Calculated properties

CoMg2Si2 (C2/m)
functional: DFT-r2SCAN
average interband contribution to Im(ε) in the 800–2500 nm range: 29

Ti2ScN3 (Immm)
functional: DFT-r2SCAN
ħω_ph at 50% of cumulative ρ(77 K): 23 meV

SnNi2Sb (P-6m2), (11-20) slab, 5.9 Å thick film
functional: DFT (LDA)
calculated bandgap: 0.00 eV

UMgF6 (Fm-3m)
functional: DFT-HSE06
calculated bandgap: 3.61 eV

BaAuGa (P-6m2)
functional: DFT-r2SCAN
D(EF) with spin-orbit interaction: 0.47 per eV per atom

BaP4Te2 (Pnma), (101) slab, terminated by half a layer of Te over Ba, from the bulk band edges
functional: r2SCAN+rVV10
surface IP: 4.54 eV

Ir4La3P4 (Immm), neutral interstitial lanthanum (La_i), relative to the pure elements, supercell of 33 atoms
functional: MACE-MPA-0 (machine-learned potential)
formation energy: 4.41 eV

sulvanite-type Cu3TaS4 (P-43m), (100) surface
functional: DFT-r2SCAN
remark: may be polar
surface energy per unit area: 0.71 J m⁻²

TaPtSi (Pnma), -0.75% biaxial strain in the (001) plane
functional: DFT-r2SCAN
D(E) averaged from about 0.4 eV below to about 0.4 eV above EF: 0.481 states/eV per atom
elastic strain energy: 1.813 meV atom⁻¹
mean in-plane stress (negative in compression): -2.644 GPa

Bi3In2Au4 (C2/m)
functional: r2SCAN+rVV10
shortest Au–In bond length: 2.75 angstrom
dNN(Au–Au): 2.79 angstrom
shortest Au–Bi bond length: 2.89 angstrom

Rh2Hf3C2 (I4/mmm)
functional: DFT-r2SCAN
N(EF): 0.19 per eV per atom

MgCu2SiSe3S (Cm), selenium vacancy defect (v_Se), Wyck. 2a, frac. coords. 0.64 0 0.23
functional: r2SCAN with HSE06 band edges
number of singly occupied orbitals in the +2 charge state: 0.00
number of singly occupied orbitals in the 0 charge state: 0.00
number of singly occupied orbitals in the -1 charge state: 1
number of singly occupied orbitals in the -2 charge state: 0.00

Al3Ga3In2Sb8 (P3m1)
functional: GW (G0W0 from HSE06)
calculated bandgap: 0.92 eV

orthorhombic lead hafnate (Pbam)
functional: DFT (LDA)
shear modulus of a randomly oriented polycrystal: 78.3 GPa
isotropic Young's modulus: 200 GPa
ν (polycrystalline): 0.274
elastic stiffness c11: 216 GPa
elastic stiffness c12: 107 GPa
elastic stiffness c13: 70.8 GPa

SnCd2GeAs4 (I-4)
functional: r2SCAN+rVV10
remark: without LO-TO splitting
maximum zone-center phonon frequency (no LO-TO splitting): 257 cm⁻¹

ordered TaGe0.25Si1.75 (Pmm2), with the lattice vectors of W4GeSi7
functional: DFT-r2SCAN
electron-phonon coupling strength λ: 0.265
electron mean free path at 300 K: 15.45 nm